compound & symmetry & case & theory & remark & result \\
\hline
RbUCl$_5$ & C2/c & - & r2SCAN+U & - & shortest U–Cl bond length 2.57 Å; shortest Rb–Cl bond length 3.31 Å \\
kappa-Al$_2$O$_3$ & - & Al vacancy (VAl), Wyckoff 4a (0.18, 0.35, 0.2), at the chemical potential limit that most favors the defect & r2SCAN with HSE06 band edges & - & formation energy E$_f$ of the defect with charge +2 for a Fermi level at the top of the valence band 2.98 eV; formation energy E$_f$ of the defect with charge +1 for a Fermi level at the top of the valence band 4.07 eV; formation energy E$_f$ of the defect with charge 0 for a Fermi level at the top of the valence band 6.18 eV; formation energy E$_f$ of the defect with charge -1 for a Fermi level at the top of the valence band 7.47 eV; formation energy E$_f$ of the defect with charge -2 for a Fermi level at the top of the valence band 8.16 eV; formation energy E$_f$ of the defect with charge -3 for a Fermi level at the top of the valence band 10.90 eV \\
Cmcm HfGe2(021) on Pnma LaLuO3(100) & - & - & r2SCAN+rVV10 & this method failed a lab check: work of separation & work of separation W$_{sep}$ 1.23 J/m^2 \\
two-layer pseudowollastonite (CaSiO$_3$) & C2/c & Si self-interstitial (Si$_\text{i}$), optimal growth conditions for forming the defect & r2SCAN with HSE06 band edges & further charges may be stable & formation energy for E$_F$ in the middle of the band gap 2.17 eV \\
Mn$_4$IrGa & P2$_1$/m & - & r²SCAN & - & elastic shear modulus 63 GPa; tensile modulus 161 GPa \\
Y$_7$In$_3$N$_2$ & Cmmm & - & r²SCAN & - & Y 4d projected DOS at the Fermi level (states/eV per Y atom) 0.57; In 5s projected DOS at the Fermi level (states/eV per In atom) 0.012; In 5p projected DOS at the Fermi level (states/eV per In atom) 0.16; N 2p projected DOS at the Fermi level (states/eV per N atom) 0.024 \\
BeHF & I2$_1$2$_1$2$_1$ & (100)-plane biaxial strain: -3% & r²SCAN & - & strain energy per atom 4.236 meV atom⁻¹; mean in-plane normal stress in the tension-positive convention -2.273 GPa \\
Ba$_4$LuRe$_2$O$_{12}$ & R-3m & - & r²SCAN & - & Ba 5d projected DOS at the Fermi level (states/eV per Ba atom) 0.085; Lu 5d projected DOS at the Fermi level (states/eV per Lu atom) 0.12; Lu 4f projected DOS at the Fermi level (states/eV per Lu atom) 0.007; Re 5d projected DOS at the Fermi level (states/eV per Re atom) 1.41; O 2p projected DOS at the Fermi level (states/eV per O atom) 0.14 \\
AuGa/diamond(111) stack & - & - & r2SCAN with HSE06 band edges & this method failed its lab check & Φ$_{Bn}$ 4.31 eV; Φ$_{Bp}$ 0.99 eV \\
Ti$_3$GaC & C2/m & (110) slab, 8.9 Å thick layer & HSE06 & - & average DOS within approximately ±0.2 eV of the Fermi level 0.439 states/eV per atom \\
Ca$_3$Hf$_2$O$_7$ & Cmc2$_1$ & - & HSE06 & - & computed band gap 6.16 eV \\
C10H9BrClNO2 & P21 & - & r2SCAN+rVV10 & - & average partial charge on carbon by Bader partitioning 0.29 e; average partial charge on hydrogen by Bader partitioning 0.13 e; average partial charge on oxygen by Bader partitioning -1.20 e; average partial charge on nitrogen by Bader partitioning -1.31 e; average partial charge on bromine by Bader partitioning -0.08 e; average partial charge on chlorine by Bader partitioning -0.30 e \\